Calculated properties

Within DFT (PBE), CsPPd [P4/nmm] is found to have a unit cell volume of 217.0 Å³, a number of atoms in the cell of 6 and a volume per atom of 36.16 Å³. γ′-Ni3Al [Pm-3m] was studied in EAM (force field), where its volume of the unit cell (4 atoms) equals 48.47 Å³. Within SCAN+rVV10, ZnHfO3 [R-3] (remark: doubtful: the cell isn't fully relaxed) is found to have a cell volume V (hexagonal axes) of 339.1 Å³ and a number of formula units Z of 6. Within DFT (PBEsol), MgCdSe2 [I-42d] is found to have a unit-cell volume of 434.3 Å³ and a number of atoms in the cell of 16.